First-principles data

* CuZnSb (F-43m): r²SCAN G-modulus 28.3 GPa, Young modulus 76.6 GPa, Poisson's ratio 0.35, density 7.51 g/cm3, bulk modulus 87.2 GPa, universal anisotropy 0.59
* Mn3TeO8 (P1): r2SCAN+U G-modulus 85 GPa, Young modulus 221 GPa